DFT-PBEsol run on Sr3PtPd8 (C2/m, No. 12) finished: near-Fermi-level density of states (DOS, window half-width ≈ 0.4 eV) = 0.631 states/eV per atom
DFT-PBEsol run on NbIr (Pmma, No. 51), Ti atom occupying an Ir lattice site (site 1 of 2), 1 in 12 (remark: doubtful: the average over energy may be far from the value at the Fermi level itself, and can even change the other way) finished: near-Fermi-level density of states (DOS, window half-width ≈ 0.4 eV) = 0.859 states/eV per atom
vdW-DF-cx run on Nb4GaTe8 (F-43m, No. 216) finished: near-Fermi-level density of states (DOS, window half-width ≈ 0.4 eV) = 0.631 states/eV per atom
r2SCAN-L run on Cr3Sn (Pm-3n) finished: near-Fermi-level density of states (DOS, window half-width ≈ 0.4 eV) = 0.981 states/eV per atom
DFT-r2SCAN run on Fe9Al2Zn (P-3m1, No. 164) finished: near-Fermi-level density of states (DOS, window half-width ≈ 0.4 eV) = 0.516 states/eV per atom, spin polarisation of the electronic states near the Fermi level = -57.83 %, shear modulus (VRH average) = 49.93 GPa, polycrystalline Young's modulus (Hill) = 136.4 GPa, stiffness matrix element C11 = 306.8 GPa, stiffness matrix element C12 = 122.1 GPa
DFT-r2SCAN run on ordered LaGe0.25Si0.75 (Pmm2, No. 25) finished: near-Fermi-level density of states (DOS, window half-width ≈ 0.4 eV) = 0.768 states/eV per atom
r2SCAN+SOC run on SrAg6In4 (P3, No. 143), Tl atom occupying an In lattice site (11-fold site), 1 in 12 finished: near-Fermi-level density of states (DOS, window half-width ≈ 0.4 eV) = 0.373 states/eV per atom
N12 run on Ta2PtSiGe (I4/m, No. 87) finished: near-Fermi-level density of states (DOS, window half-width ≈ 0.4 eV) = 0.525 states/eV per atom